Calculated properties

BaNiO2 (space group Cmcm), [001], [010] shear strain component = +3.6%
functional: LDA
E_strain: 1.337 meV per atom
shear stress: 0.810 GPa

Pd4SnSb (space group Pnma)
functional: r²SCAN
zz component of the Sn electric-field-gradient tensor in its principal axis system: 17.0 ×10²¹ V/m²
EFG asymmetry parameter η at the Sn site: 0.33
zz component of the Sb electric-field-gradient tensor in its principal axis system: 14.6 ×10²¹ V/m²
EFG asymmetry parameter η at the Sb site: 0.65
magnitude of the Sb quadrupole coupling constant: 192 MHz
highest pure quadrupole resonance frequency of antimony: 53.8 MHz

Ba2CrPuO6 (space group Fm-3m)
functional: r²SCAN+U shifted to the HSE06 gap
direct optical absorption coefficient α at λ = 589 nm: 0.00 per μm
theoretical maximum power conversion efficiency of a 0.5 μm thick solar cell from direct absorption: 2.2 %

amorphous O0.7143Ta0.2857, Sb atom occupying a Ta site, average over sites
functional: HSE06
remark: this method failed its lab check; a learned potential made the glass
effective Hubbard U in charge state -1: -1.28 eV

SmAuSn (space group P6_3mc), p-type conduction
functional: r²SCAN+SOC
remark: The undoped crystal's own electrons and holes change the coefficient by 10 μV/K or more up to 10²⁰ per cm³ at 300 K, up to 10²⁰ at 600 K and up to 10²⁰ at 900 K, and the second set's often at heavier doping and lower temperature too. Those values, of which some even have their sign reversed, hang on the overlap, and on giving electrons and holes the same relaxation time. r2SCAN can close a real gap. In the DFT code and without spin-orbit coupling, HSE06 gives these bands no gap
thermoelectric power at room temperature and a carrier density of 1e+18 cm⁻³: -20 uV/K
thermoelectric power at room temperature and a carrier density of 1e+19 cm⁻³: -20 uV/K
thermoelectric power at room temperature and a carrier density of 1e+20 cm⁻³: -11 uV/K
thermoelectric power at room temperature and a carrier density of 1e+21 cm⁻³: 1 uV/K

Tl on ZnS(110)
functional: r²SCAN with HSE06 band edges
remark: this method failed a lab check: a barrier's change between two contacts on one III–V crystal; this method failed a lab check: a barrier's change between two nitrides or other such compounds on Si or Ge
barrier height ΦBn: 1.74 eV
barrier height ΦBp: 1.62 eV

CsKNaSb (space group P-3m1), -1.5% axial strain in the [11-20] direction
functional: PET-OMat-S (machine-learned potential)
E_strain: 0.597 meV per atom
σ_uniaxial (tensile > 0): -0.301 GPa

rock salt CoO(100) (space group Fm-3m)
functional: r²SCAN
E_surf: 1.0 J/m²

Li6NiFe(CO3)2(PO4)2 (space group Pm)
functional: HSE06
calculated bandgap: 3.5 eV

Y5Ru4Rh (space group P4/mmm)
functional: r²SCAN
resistivity × MFP, worst axis: 14.8 ×10⁻¹⁶ Ω m²

Cs3BP2 (space group C2/c), p-type conduction
functional: r²SCAN+SOC
maximum power factor per unit relaxation time (PF/τ) at room temperature: 12 ×10¹⁰ W/(m K² s)
maximum power factor per unit relaxation time (PF/τ) at 600 K: 14 ×10¹⁰ W/(m K² s)
maximum power factor per unit relaxation time (PF/τ) at 900 K: 15 ×10¹⁰ W/(m K² s)

BiCoSbO6 (space group P4_2nm), at T = 300 K
functional: r²SCAN+U
50% thermal conductivity accumulation frequency: 66 1/cm
90% thermal conductivity accumulation frequency: 151 1/cm

YTiNbIr2 (space group I-4m2)
functional: PET-OMAD-S (machine-learned potential)
Hill shear modulus: 44.74 GPa
modulus of elasticity (Hill average): 122.7 GPa
stiffness matrix element C11: 213.1 GPa
stiffness matrix element C12: 137.4 GPa
stiffness matrix element C13: 119.4 GPa
stiffness matrix element C33: 250.3 GPa

RbY(TeO3)2 (space group Pnma)
functional: r²SCAN
remark: without LO-TO splitting
ω_max(Γ): 810 1/cm

IrTaO4 (space group P2/c)
functional: HSE06
calculated bandgap: 1.9 eV

K2NaIrBr6 (space group R-3)
functional: r²SCAN+rVV10 shifted to the HSE06 gap
absorption threshold for vertical transitions at α = 1 μm⁻¹: 3.08 eV
calculated blueshift of the absorption onset from the bandgap: 0.20 eV
absorption threshold for vertical transitions at α = 10 μm⁻¹: 4.36 eV
direct optical absorption coefficient α at λ = 589 nm: 0.00 per μm
theoretical maximum power conversion efficiency of a 0.5 μm thick solar cell from direct absorption: 3.8 %

Zn3BeS4 (space group R3m)
functional: r²SCAN
electron effective mass: 0.24 mₑ

C26H32CaN2O14P2 (space group P-1)
functional: r²SCAN+rVV10
mean atomic volume: 9 Å^3/atom

Au3NbTe2Se2 (space group Cmm2)
functional: HSE06
calculated bandgap: 1.5 eV

SiP2O7 (space group P2_1/c)
functional: r²SCAN shifted to the HSE06 gap
absorption threshold for vertical transitions at α = 1 μm⁻¹: 8.74 eV
calculated blueshift of the absorption onset from the bandgap: 1.24 eV
absorption threshold for vertical transitions at α = 10 μm⁻¹: 9.30 eV
direct optical absorption coefficient α at λ = 589 nm: 0.00 per μm
theoretical maximum power conversion efficiency of a 0.5 μm thick solar cell from direct absorption: 0.0 %

Sn3SeTe2 (space group P-3m1), on the lattice of Pb3SeTe2
functional: HSE06
calculated bandgap: 0.3 eV

LaPd2Si2 (space group I4/mmm)
functional: r²SCAN
absorptive part of the interband relative permittivity at 3 eV: 7.7
absorptive part of the interband relative permittivity at 5 eV: 8.5

Rh6Al5Si (space group Immm)
functional: r²SCAN
zz component of the Si electric-field-gradient tensor in its principal axis system: -0.59 ×10²¹ V/m²
EFG asymmetry parameter η at the Si site: 0.27

Pt6AlGa (space group I-42m)
functional: PBEsol
mean atomic volume: 15 Å^3/atom